Formula  Symmetry  System  Functional  Remark  Result
V6MnSi  #200  -  r²SCAN  -  log moment slope with log volume 4.60; hydrostatic bulk modulus 172 GPa
In6MoO12  #148  neutral molybdenum vacancy, Mo-rich conditions  r²SCAN  -  change of net moment 0.0 μB
TiSi3/a-Al2O3  -  -  r2SCAN with HSE06 band edges  a learned potential made the glass; doubtful  hole barrier 4.21 eV
KNpO2(NO3)3  #15  -  r²SCAN  -  magnetisation 0.051 T
Nb4SnC2Te  #187  119Sn Mössbauer spectrum  r²SCAN  -  isomer shift against CaSnO3 or SnO2 (Sn) 1.99 mm/s; quadrupole splitting (Sn) 2.23 mm/s; field gradient Vzz (Sn) -26.9 ×10²¹ V/m²; field gradient's asymmetry (Sn) 0.00
Ge0.56Ti0.44O2 glass  -  -  r2SCAN+rVV10  a learned potential made the glass; this method failed its lab check; its conductivities tend to be low  Allen-Feldman thermal conductivity (100 K) 0.425 W/(m K); Allen-Feldman thermal conductivity (150 K) 0.567 W/(m K); Allen-Feldman thermal conductivity (200 K) 0.662 W/(m K); Allen-Feldman thermal conductivity (250 K) 0.731 W/(m K); Allen-Feldman thermal conductivity (400 K) 0.851 W/(m K); Allen-Feldman thermal conductivity (500 K) 0.891 W/(m K)
La5As4Se  #71  -  r2SCAN+rVV10  -  band centre from the Fermi level (filled shells, As 4p) -2.30 eV; electrons per atom (filled shells, Se 4p) 4.5; band centre from the Fermi level (filled shells, Se 4p) -4.05 eV
BeAu2SiTe4  #82  -  PET-OMat-S (machine-learned potential)  -  lowest optical phonon at the zone centre (negative if imaginary) 20.77 cm⁻¹
TiCuGa  #194  -  r²SCAN  -  resistivity times mean free path along worst axis 26.9 ×10⁻¹⁶ Ω m²
Hf5SSe8Te  #8  -  HSE03  -  calculated smallest direct gap 1.356 eV
single-layer PtSe2 in contact with Td-WTe2  -  -  r2SCAN+rVV10  -  unrelaxed work of separation 0.257 J/m²; spacing 3.41 Å; work function of the contact 4.69 eV; change of vacuum level on adding the sheet 0.200 eV
NaLiNb2Se4  #164  -  r²SCAN  -  electron effective mass 0.64 electron masses
B20 RuGe  -  boron substituting for germanium  HSE  -  transition level above valence band (0/-1) 0.00 eV; transition level below conduction band (0/-1) 0.61 eV
MnFeCo6  #123  -  r²SCAN  -  formation energy -0.09 eV per atom
AmTa4O11  #182  -  r²SCAN  -  sizes of spin moments (with spin-orbit coupling, Am) 5.83 μB; net spin moment (with spin-orbit coupling) 6.75 μB per formula unit
BaAgGaF6  P312  -  r²SCAN  -  electron effective mass 0.59 electron masses